First-principles data

formula	symmetry	case	functional	remark	result	measured
rhombohedral lutetium scandate	#160	-	DFT-PBEsol	-	formation enthalpy -3.57 eV/atom	-
triclinic mercury(II) tellurite	#2	-	DFT-r2SCAN	-	static ε_r 17.6	-
Sc3PdPt2In3	P-62m	(11-21) surface, ending in half a plane of Pd over In	DFT-r2SCAN	-	workfunction 4.14 eV	-
MgAl2SiN4	I-42m	-	DFT-r2SCAN	-	formation enthalpy -1.46 eV/atom	-
filled skutterudite YRu4P12	-	(211) surface plane, top layer P, then YRu2 and, on the other side, top layer P, then P, P, P and Ru2P2	DFT-r2SCAN	-	mean surface energy γ 1.65 J/m²; mean tensile surface stress averaged over in-plane directions -0.1 N/m	-
rhombohedral Mn3C2	#167	-	DFT-PBEsol	-	V/N 9.0 Å3/atom	-
CsCl-type thallium(I) iodide	-	(111) surface plane	DFT-r2SCAN	-	surface energy γ 0.15 J/m²	-
trigonal Mg3Mn3Se4Te2	#156	+2% isotropic strain within the (0001) plane	DFT-r2SCAN	not the ground state	maximum atom-resolved spin moment 4.551 μB; strain energy per atom 5.458 meV atom⁻¹; mean in-plane normal stress in the tension-positive convention 1.534 GPa	-
AuCu	P-6m2	-	DFT-PBEsol	-	intrinsic resistivity at 300 K 3.9 uOhm cm	AuCu (Fm-3m): resistivity 14 μΩ cm (atomically disordered)
Sr2RhCuAl4	Amm2	-	DFT-r2SCAN	-	Sr-4d N(E_F) per eV per Sr atom 0.46; Rh-4d N(E_F) per eV per Rh atom 0.37; Cu-3d N(E_F) per eV per Cu atom 0.066; Al-3p N(E_F) per eV per Al atom 0.40	-
trigonal Nb3Mn5Co3Zn	#156	-	DFT-PBEsol	-	shear sound speed (polycrystalline) 3.335 km s⁻¹; Debye temperature (elastic) 482.6 K	-
monoclinic Ti3Nb4Mo2	#12	-	DFT-r2SCAN	-	bare plasma frequency ω_pl 4.27 eV; r.m.s. Fermi speed 3.29 ×10⁵ m/s; resistivity–mean free path product (ρλ) 9.48 ×10⁻¹⁶ Ω m²; ħω_p,min 3.17 eV; maximum plasma frequency 5.44 eV; resistivity × MFP along the best axis 5.82 ×10⁻¹⁶ Ω m²	-
triclinic NiIn(BO3)2	#2	-	r²SCAN+U	-	hole effective mass at 9° from the b axis 1.3 m_e; hole effective mass at 24° from the normal to the bc plane 3.4 m_e; hole mass along an axis tilted 13° from [10−1] 14 m_e	-
trigonal Ca2Ir12P7	#147	-	DFT-r2SCAN	-	Ir 5d orbital occupancy per atom 7.9; Ir 5d-band center vs. E_F (occupied states) -3.84 eV; P 3p orbital occupancy per atom 3.5; P 3p-band center vs. E_F (occupied states) -6.37 eV	-
tetragonal LaMnCoSn2	#129	-	DFT-r2SCAN	-	total magnetic moment per atom 0.00 μB/atom	-
tetragonal ZnIrNbO6	#102	-	DFT-r2SCAN	-	distance to the convex hull 80 meV atom⁻¹; cohesion energy 5.32 eV/atom; D_calc 7.40 g cm⁻³; formation energy E_f calculated with spin–orbit coupling (SOC) -1.769 eV/atom; binding energy per atom relative to free atoms (SOC included) 5.24 eV/atom	-